DFT results

orthorhombic MgB$_7$ (010)/tetragonal CuInS$_2$ (101) heterointerface | r2SCAN+rVV10 with HSE06 band edges | VBO (MgB$_7$ relative to CuInS$_2$): -0.122 eV | CBO (MgB$_7$ relative to CuInS$_2$): 0.843 eV
I-42d MgGeAs2(110) on I-42d AgAlSe2(110) | r2SCAN+rVV10 with dielectric-dependent hybrid r2SCAN band edges (remark: not checked against measurements) | VBO (MgGeAs$_2$ relative to AgAlSe$_2$): 0.92 eV | CBO (MgGeAs$_2$ relative to AgAlSe$_2$): -0.18 eV
tetragonal ZnSiAs$_2$ (110)/tetragonal CuGaSe$_2$ (110) heterointerface | r2SCAN+rVV10 with HSE06 band edges | VBO (ZnSiAs$_2$ relative to CuGaSe$_2$): 0.251 eV | CBO (ZnSiAs$_2$ relative to CuGaSe$_2$): 0.581 eV
Fm-3m MgO(100) on Pnnm RuAs2(101) | r2SCAN+rVV10 with HSE06 band edges | VBO (MgO relative to RuAs$_2$): -1.85 eV | CBO (MgO relative to RuAs$_2$): 3.85 eV
orthorhombic MgTi$_2$O$_5$ (001)/brownmillerite-type Ca$_2$Al$_2$O$_5$ (010) heterointerface | r2SCAN+rVV10 with HSE06 band edges | VBO (MgTi$_2$O$_5$ relative to Ca$_2$Al$_2$O$_5$): -0.92 eV | CBO (MgTi$_2$O$_5$ relative to Ca$_2$Al$_2$O$_5$): -1.76 eV
P42/nmc ZrO2(100) on R-3c AlF3(01-12) | r2SCAN+rVV10 with HSE06 band edges | VBO (ZrO$_2$ relative to AlF$_3$): 7.24 eV | CBO (ZrO$_2$ relative to AlF$_3$): 2.18 eV
cubic Si (110)/tetragonal CuInS$_2$ (110) heterointerface | r2SCAN+rVV10 with HSE06 band edges | VBO (Si relative to CuInS$_2$): 0.42 eV [measured: the interface of Si with CuInS2: valence band offset = 0.08 eV (in size, core-level XPS)]
CaFe2O4-type SrY$_2$O$_4$ (001)/tetragonal SnO$_2$ (110) heterointerface | r2SCAN+rVV10 with HSE06 band edges | VBO (SrY$_2$O$_4$ relative to SnO$_2$): 1.55 eV | CBO (SrY$_2$O$_4$ relative to SnO$_2$): 4.00 eV
cubic CsPbCl$_3$ (110)/cubic CdS (110) heterointerface | r2SCAN+rVV10 with HSE06 band edges | VBO (CsPbCl$_3$ relative to CdS): 0.59 eV
zinc-blende ZnTe (110)/rock-salt NaI (100) heterointerface | r2SCAN+rVV10 with HSE06 band edges | VBO (ZnTe relative to NaI): 1.24 eV | CBO (ZnTe relative to NaI): -1.19 eV
monoclinic LuNbO$_4$ (010)/aragonite-type LaBO$_3$ (101) heterointerface | r2SCAN+rVV10 with HSE06 band edges | VBO (LuNbO$_4$ relative to LaBO$_3$): 0.284 eV | CBO (LuNbO$_4$ relative to LaBO$_3$): -1.25 eV
orthorhombic Bi$_2$O$_2$S (021)/trigonal La$_2$O$_3$ (0001) heterointerface, fit 2 | r2SCAN+rVV10 with HSE06 band edges | VBO (Bi$_2$O$_2$S relative to La$_2$O$_3$): 1.38 eV | CBO (Bi$_2$O$_2$S relative to La$_2$O$_3$): -2.56 eV